Computed values

We ran DFT (r2SCAN) on TiMoC2 in R-3m, rhombohedral and found that its ΔE_hull is 109 meV atom⁻¹, its E_coh per atom is 6.91 eV atom⁻¹, its N(EF) is 0.31 per eV per atom, its unrenormalized Sommerfeld coefficient γ0 is 2.96 mJ/(mol K²) and its volumetric mass density is 6.85 g/cm3. When La2NiScSe5 in Cmc21, orthorhombic is calculated with DFT (r2SCAN), the ΔE_hull is 46 meV atom⁻¹, the E_coh per atom is 5.10 eV atom⁻¹, the N(EF) is 0.10 per eV per atom, the unrenormalized Sommerfeld coefficient γ0 is 2.16 mJ/(mol K²) and the volumetric mass density is 6.05 g/cm3.